DFT results

Compound & Space group & Functional & Result \\
\hline
Nb4GeB2P & P-6m2 & r2SCAN & principal EFG component V$_{zz}$ at the Ge site -15.1 ×10²¹ V/m²; quadrupole asymmetry parameter for germanium 0.00; absolute value of the nuclear quadrupole coupling constant of germanium 71.4 MHz; highest nuclear quadrupole resonance frequency of germanium 11.9 MHz; principal EFG component V$_{zz}$ at the B site -0.04 ×10²¹ V/m²; principal EFG component V$_{zz}$ at the P site -1.84 ×10²¹ V/m² \\
La$_4$FeSb$_2$Se$_{10}$ & Pbcm & r²SCAN+rVV10 & principal EFG component V$_{zz}$ at the Fe site 13.8 ×10²¹ V/m²; quadrupole asymmetry parameter for iron 0.75 \\